{"compound": "HgAu2ZnGa", "space_group": "P3m1, #156", "method": "BEEF-vdW", "DOS near E_F (about ±0.2 eV) [states/eV per atom]": 0.349}
{"compound": "Fm-3m Al(100) on F-43m ScNiBi(100)", "method": "r²SCAN+rVV10", "shortest interatomic distance across the interface [Å]": 2.39, "interfacial dipole [eV]": 0.576}
{"compound": "C15H10Cl3NO2", "space_group": "P-1, #2", "method": "r²SCAN+rVV10", "E_above_hull [meV atom⁻¹]": 282, "energy of cohesion [eV per atom]": 5.12, "D_calc [g/cm³]": 1.67}
{"compound": "film of ScS(100) (Fm-3m) on ThOTe(001) (P4/nmm)", "method": "r²SCAN+rVV10", "shortest interatomic distance across the interface [Å]": 3.27, "interfacial dipole [eV]": -1.80}
{"compound": "Ti6O", "space_group": "P-31m, #162", "method": "GFN1-xTB (tight binding)", "lowest ω_opt(Γ) (< 0 if imaginary) [cm-1]": 158.4}
{"compound": "CoPa2S6", "space_group": "P21/c", "method": "r2SCAN", "electric field gradient V_zz at Co [×10²¹ V/m²]": 2.63, "asymmetry parameter of the electric field gradient at Co": 0.15, "magnitude of C_Q(Co) [MHz]": 26.8, "frequency of the uppermost Co NQR line [MHz]": 5.72}
{"compound": "SrCu4Si3", "space_group": "P4/mmm, #123", "method": "r2SCAN", "bulk modulus [GPa]": 103}
{"compound": "Ba2YGaO5", "space_group": "P21/c, #14", "method": "HSE06", "calculated direct gap E_g^dir [eV]": 5.20, "calculated SOC-corrected band gap [eV]": 5.19}
{"compound": "Sr2B2O5", "space_group": "P21/c, #14", "method": "r2SCAN", "remark": "without LO-TO splitting", "ω_max(Γ) [cm-1]": 1379}
{"compound": "V2AtBr5", "space_group": "C2, #5", "method": "r²SCAN+U+rVV10 shifted to the HSE06 gap", "refractive index extrapolated to infinite wavelength": 2.21, "high-frequency dielectric constant": 4.90, "589 nm refractive index": 2.34, "long-wavelength birefringence": 0.228, "birefringence at 589 nm": 0.746, "direct optical absorption onset E_onset at 1 μm⁻¹ [eV]": 1.98}
{"compound": "Ca4RhAg", "space_group": "P4/mmm, #123", "method": "r2SCAN", "real part of the dielectric constant at a wavelength of 633 nm": -11, "imaginary dielectric function ε_2(633 nm)": 12}
{"compound": "Ti3CuZn2CdSi2", "space_group": "Amm2, #38", "method": "PET-MAD-S 1.6 (machine-learned potential)", "bulk modulus [GPa]": 119}